Pd$_5$Pt [C2/m, monoclinic] / r2SCAN / states at Fermi level with spin-orbit coupling: 1.66 per eV per atom
Hf2FeCoIr2Al2 [P-4m2] / r2SCAN / states at Fermi level with spin-orbit coupling: 0.13 per eV per atom / cohesive energy with spin-orbit coupling: 5.95 eV/atom
Ba$_2$Rh$_3$Ir$_2$B$_4$ [Fmmm, orthorhombic] / r2SCAN / states at Fermi level with spin-orbit coupling: 0.41 per eV per atom
ThPS [P4/nmm] / r2SCAN / states at Fermi level with spin-orbit coupling: 0.32 per eV per atom
YZrAu$_2$ [Amm2, orthorhombic] / r2SCAN / states at Fermi level with spin-orbit coupling: 0.68 per eV per atom
VRuRhIr [Pmmm] / r2SCAN / states at Fermi level with spin-orbit coupling: 0.74 per eV per atom / cohesive energy with spin-orbit coupling: 5.97 eV/atom
Au$_6$ZnGa$_2$ [C2/m, monoclinic] / r2SCAN / states at Fermi level with spin-orbit coupling: 0.27 per eV per atom
NiAuZn$_6$ [C2/m, monoclinic] / r2SCAN / states at Fermi level with spin-orbit coupling: 0.25 per eV per atom